When EuO in Fm-3m, cubic is calculated with PBE0, the unit cell volume (Z = 4) is 134.6 Å³ and the volume per atom is 16.82 Å³.
When MnRuO3(SO4) in P-1 is calculated with HSE06+D3, the unit cell volume (40 atoms) is 465.2 Å³.
When NbC in P3m1, trigonal is calculated with DFT (PBEsol), the unit-cell volume is 82.01 Å³ and the number of formula units Z is 3.
When Ca2Fe2P2CN in Imma is calculated with HSE06 hybrid DFT, the cell volume V (32 atoms) is 458.3 Å³.
We ran r²SCAN+rVV10 on VAu4Sb3 in Cmmm, orthorhombic and found that its unit-cell volume (Z = 4) is 677.4 Å³.
We ran r2SCAN meta-GGA on alpha-LiAlO2 in R-3m and found that its volume of the conventional unit cell (hexagonal axes) is 95.88 Å³ and its number of formula units Z is 3.
We ran r²SCAN+rVV10 on Ba4SnSb in I4mm and found that its volume of the conventional unit cell is 522.6 Å³ and its number of atoms in the cell is 12.
When trigonal BaSi2 in P-3m1, trigonal is calculated with MS-PBEl, the conventional cell volume (3 atoms) is 77.11 Å³ and the volume per atom is 25.70 Å³.